DFT results

PBE+D3(BJ) run on LiGaO2 (P4/mmm) finished: volume of the conventional unit cell (Z = 1) = 34.08 Å³, volume per atom = 8.519 Å³
r2SCAN meta-GGA run on Ca5Mg2Al (Pbam) finished: volume of the conventional unit cell = 522.2 Å³, number of atoms in the cell = 16
DFT (PBE) run on TiCuAl4 (Amm2) finished: volume of the conventional unit cell (12 atoms) = 182.6 Å³, volume per atom = 15.21 Å³
DFT (PBE) run on YIn₂GaN₄ (Cm, #8) finished: volume of the conventional unit cell = 248.5 Å³, number of atoms in the cell = 16